CrZn (space group P4/nmm) by PBEsol → unit cell volume 49.98 Å³, number of atoms in the cell 4
GeRu3Si2 (space group Pmma) by r²SCAN → volume of the conventional unit cell 153.6 Å³, number of atoms in the cell 12, volume per atom 12.80 Å³
ZnTe (space group F-43m) by LDA → unit cell volume 218.7 Å³, number of formula units Z 4
Li2Rb2S4Zr (space group C2/m) by r²SCAN → cell volume V 412.0 Å³, number of atoms in the cell 18
Br6NbV (space group C2) by r2SCAN+U+rVV10 → cell volume V (16 atoms) 450.2 Å³
orthorhombic perovskite AlO3Sc by r2SCAN+rVV10 → unit cell volume 184.2 Å³, number of atoms in the cell 20, volume per atom 9.210 Å³
KLiRbTe4V (space group I-4) by r2SCANh → cell volume V (Z = 2) 605.4 Å³
Ag3Al2AuLa2Mg2 (space group C2) by PBEsol → unit cell volume (Z = 2) 437.3 Å³, volume per atom 21.86 Å³